Formula, Theory, Density of states within about 0.2 eV of the Fermi energy [states/eV per atom], Average electron speed at the Fermi level [10⁵ m/s]
infinite-layer NiO2Y, DFT-LDA, 0.317, 5.049